Calculations on tetragonal NdHO in P4/nmm, No. 129 with DFT-r2SCAN yield an elastic constant C11 of 198 GPa, an elastic constant C12 of 76.9 GPa, an elastic constant C13 of 71.0 GPa, an elastic constant C33 of 185 GPa, an elastic constant C44 of 59.5 GPa and an elastic constant C66 of 66.1 GPa.
Calculations on monoclinic Sr3Al2N4 in C2/c, No. 15 with DFT-r2SCAN yield an elastic constant C44 of 71.5 GPa, an elastic constant C55 of 58.8 GPa, an elastic constant C66 of 64.0 GPa, an elastic constant C15 of -27.3 GPa, an elastic constant C25 of 13.9 GPa and an elastic constant C35 of 12.0 GPa.
Calculations on trigonal BaTaNbS6 in P3, No. 143 with r2SCAN+rVV10 yield an elastic constant C15 of -5.8 GPa.
With DFT-r2SCAN, we obtain for trigonal TaNi2P2 in P-3m1, No. 164 an elastic constant C11 of 310 GPa, an elastic constant C12 of 141 GPa, an elastic constant C13 of 155 GPa, an elastic constant C33 of 300 GPa, an elastic constant C44 of 59.4 GPa and an elastic constant C14 of 24.8 GPa.